Within r2SCAN+rVV10, Ba₂Rh in P6₃mc, hexagonal is found to have a cohesive energy of 3.57 eV/atom and a density of 5.10 g/cm³. Tl3Bi3NpSe8 in R-3m was studied in r2SCAN+rVV10, where its cohesive energy equals 3.45 eV/atom and its density equals 7.53 g/cm³. Within r2SCAN+rVV10, AuLa₃O in Cmcm, orthorhombic is found to have a cohesive energy of 5.45 eV/atom, a density of 8.40 g/cm³ and a formation energy with spin-orbit coupling of -1.592 eV/atom. CaNa₂NpSe₄ in P2/m, monoclinic was studied in r2SCAN+rVV10, where its cohesive energy equals 4.27 eV/atom, its density equals 5.16 g/cm³ and its formation energy with spin-orbit coupling equals -1.741 eV/atom.